Calculated properties

Calculations on interstitial V in sulvanite-type Cu3VTe4 (space group P-43m) (in the growth that favours it most) with r²SCAN+rVV10 with HSE06 band edges (remark: further charges may be stable) yield an E_f(q = +3, E_F = E_VBM) of 1.50 eV, an E_f(q = +2, E_F = E_VBM) of 0.66 eV, an E_f(q = +1, E_F = E_VBM) of 0.84 eV, an E_f(q = 0, E_F = E_VBM) of 1.44 eV and an E_f(q = -1, E_F = E_VBM) of 2.27 eV.
With r²SCAN with HSE06 band edges, we obtain for hydrogen at an interstitial site (H(i)) in chalcopyrite Ga0.5Al0.5As (space group I-42d, tetragonal) (under the most favorable growth conditions for the defect) an E_f(q = +1, E_F = E_VBM) of 1.35 eV and an E_f(q = -1, E_F = E_VBM) of 2.95 eV.